* monoclinic Sc4Pb5Ge3 in Cm, no. 8: r²SCAN conventional cell volume (Z = 2) 557.1 Å³
* cubic CsKUBr6 in F-43m, no. 216: GGA-PBEsol unit cell volume (36 atoms) 1290 Å³